Rh1 Ru2 Y5 in I4/mcm, tetragonal by r²SCAN => colour CIELAB (L*) 78, colour CIELAB (a*) 2, colour CIELAB (b*) -2, colour CIELAB (C*) 2
C10H13ClN6O3 in P-1, triclinic by r2SCAN+rVV10 => electrons per atom (filled shells, N 2p) 3.6, band centre from the valence band top (filled shells, N 2p) -5.42 eV, electrons per atom (filled shells, Cl 3p) 5.7, band centre from the valence band top (filled shells, Cl 3p) -1.97 eV
B2 AuZn by r²SCAN => plasma frequency 9.66 eV, rms Fermi velocity 15.7 ×10⁵ m/s, resistivity times mean free path 8.26 ×10⁻¹⁶ Ω m²
CaSc3Ga4 in P4/mmm by r²SCAN => resistivity times mean free path along worst axis 18.4 ×10⁻¹⁶ Ω m²
Ba3 Ca1 Se4 in P4/mmm, tetragonal, uniaxial strain ∥ [110]: -3% by HSE => calculated band gap 2.67 eV
C4 Ge1 Pb2 Si2 Sn1 in P1, triclinic, uniaxial strain ∥ [001]: +0.5% by r²SCAN => lowest optical phonon at the zone centre (negative if imaginary) 88.79 cm⁻¹
zinc blende InAs, arsenic-site carbon (C(As)) by HSE => transition level above valence band (0/-1) 0.02 eV, transition level below conduction band (0/-1) 0.40 eV
Ba1 In1 Zn1 in P-6m2, hexagonal by r²SCAN => plasma frequency 3.41 eV, rms Fermi velocity 5.77 ×10⁵ m/s, resistivity times mean free path 26.4 ×10⁻¹⁶ Ω m², lowest plasma frequency 2.56 eV, highest plasma frequency 4.66 eV, resistivity times mean free path along best axis 13.3 ×10⁻¹⁶ Ω m²
C2 Fe1 Mg1 O6 in P-1, triclinic, temp. 600 K by r2SCAN+U => lattice thermal conductivity (a) 5.1 W/(m K), lattice thermal conductivity (b) 4.9 W/(m K), lattice thermal conductivity (c) 4.5 W/(m K)
Ag1 F5 Sn1 in C2/c, monoclinic by r²SCAN (remark: has imaginary modes) => most imaginary phonon frequency -28 cm-1, highest phonon frequency 652 cm-1, highest longitudinal phonon frequency at gamma 652 cm-1
β-Nb2C in P-31m, trigonal, temp. 300 K by r²SCAN => cubic forces at classical thermal displacements percent of harmonic 12, four phonon percent of heat carrying phonons scattering 9, tunnelling percent of conductivity 0.00
Cl6 Cr1 Gd1 in C2, monoclinic by r2SCAN+U+rVV10 => nearest neighbours (Cr–Cl) 2.36 Å, nearest neighbours (Gd–Cl) 2.66 Å
Ga1 In4 N5 in P21, monoclinic by HSE (remark: or more) => least vertical distance from the electrons' band to the next, near its edge, in HSE06 3 eV
SrH2SeS in P3m1 by r2SCAN+D4 => volume 23.2 Å³ per atom
cubic perovskite BaRuO3 in Pm-3m, cubic by r²SCAN => quadrupole coupling size (O) 7.15 MHz, highest NQR line (O) 2.15 MHz
cubic Si(110)/hexagonal CrSi2(10-10) stack by r2SCAN+rVV10 => shortest distance across 2.28 Å
SrIrPdGe2 in I-4m2 by r²SCAN => mean Bader charge (Sr) 1.42 e, mean Bader charge (Ir) -0.93 e, mean Bader charge (Pd) -0.48 e, mean Bader charge (Ge) 0.00 e
La6 Mo1 O12 in R-3, rhombohedral by r²SCAN => net magnetic moment 0.00 μB per atom
Cd1 O4 Zn3 in P3m1, trigonal by HSE06 + SOC => undoped Seebeck coefficient (900 K) -793 μV/K
Cu2 Fe1 O9 Sr3 in P-3m1, trigonal by r²SCAN (remark: metallic, and in good metals electrons carry most of the heat) => bulk over shear modulus 1.93, longitudinal sound speed 6.57 km/s, transverse sound speed 3.64 km/s, mean sound speed 4.05 km/s, Debye temperature 538 K, minimum lattice thermal conductivity 1.5 W/(m K)
SrTiO3, Co migration by the interstitial mechanism, tetragonal, charge +3, unpaired electrons: 2 by r²SCAN (remark: If the spin changes on the way, to 4 unpaired electrons, the barrier in HSE06 could be as low as 1.76 eV; this method missed its lab check) => migration barrier (in all three dimensions) 1.83 eV
NaPb2MoF8 in P2/m by r2SCAN+U => energy above hull 44 meV/atom, density 6.03 g/cm³, formation energy with spin-orbit coupling -2.623 eV/atom
AgAsTeO6 in P-31c by r2SCAN + SOC (remark: The undoped crystal's own electrons and holes change the coefficient by 10 μV/K or more up to 10¹⁸ per cm³ at 600 K and up to 10¹⁹ at 900 K, and the second set's often at heavier doping and lower temperature too. Those values, of which some even have their sign reversed, hang on the gap, and on giving electrons and holes the same relaxation time. r2SCAN usually makes a gap too narrow. HSE06 gives these bands a gap of 2.06 eV) => undoped Seebeck coefficient (600 K) -443 μV/K, undoped Seebeck coefficient (900 K) -316 μV/K
LaAg2SbSe4 in Imma by r2SCAN+rVV10 => electrons per atom (filled shells, Ag 4d) 9.9, band centre from the valence band top (filled shells, Ag 4d) -3.64 eV, electrons per atom (filled shells, La 5d) 1.8, electrons per atom (filled shells, La 4f) 0.2, band centre from the valence band top (filled shells, La 4f) -1.69 eV, electrons per atom (filled shells, Sb 5s) 1.9